{"formula": "GaNb4Te4Se4", "sg": "F-43m", "xc": "r²SCAN+rVV10", "bulk modulus [GPa]": 61}
{"formula": "cubic HfZn3", "sg": "Pm-3m", "xc": "PBEsol", "bulk modulus [GPa]": 114}
{"formula": "monoclinic KBa2SrCrTiRu2O12", "sg": "P2_1/m", "xc": "r2SCAN", "bulk modulus [GPa]": 130}
{"formula": "tetragonal ordered Sr0.8Ca0.2Te", "sg": "I4/m", "xc": "r²SCAN+rVV10", "bulk modulus [GPa]": 38}